We ran VASP (PBE) on the Rh epilayer grown at 3 monolayers/s on a (100)-oriented Rh substrate at 680 K and found that its terrace barrier is 0.800 eV, its descent barrier is 1.03 eV, its log10 of the islands per cm² is 12.37, its seed left bare at 1 ML is 26.1 % and its atoms swapped into the seed is 0.0 %.
We ran GGA-PBE on the +2%-strained Pd(100) surface at 400 K under an incident Pd flux of 0.001 ML/s and found that its terrace barrier is 0.750 eV.